First-principles data

| compound | space group | theory | result |
|---|---|---|---|
| Ni₂RhGa | P4/mmm | r2SCAN | second-order elastic constant C11 257 GPa; second-order elastic constant C12 227 GPa; second-order elastic constant C13 155 GPa; second-order elastic constant C33 259 GPa; second-order elastic constant C44 112 GPa; second-order elastic constant C66 144 GPa |
| BaAlF5 | P21/c | r2SCAN | second-order elastic constant C11 85.2 GPa; second-order elastic constant C12 34.0 GPa; second-order elastic constant C13 29.1 GPa; second-order elastic constant C22 92.6 GPa; second-order elastic constant C23 41.9 GPa; second-order elastic constant C33 84.4 GPa |